Simulation summary

[r²SCAN] hexagonal InGaO3: lattice thermal conductivity along the most conductive direction at room temperature (BTE, r2SCAN) = 24.06 W m⁻¹ K⁻¹, lattice thermal conductivity enhancement on isotopic purification at room temperature (r2SCAN) = 0.44 %
[r²SCAN+rVV10] Ge2Te3 (space group R-3), temperature: 300: lattice thermal conductivity along the most conductive direction at room temperature (BTE, r2SCAN) = 0.63 W m⁻¹ K⁻¹, isotopically pure average lattice thermal conductivity at room temperature (r2SCAN, BTE) = 0.52 W m⁻¹ K⁻¹, 4-phonon to total scattering rate ratio for heat-carrying modes (phonon BTE, r2SCAN, 300 K) = 16.7 %, Λ at κ_cum/κL = 0.5 (r2SCAN phonon BTE, 300 K) = 3.7 nm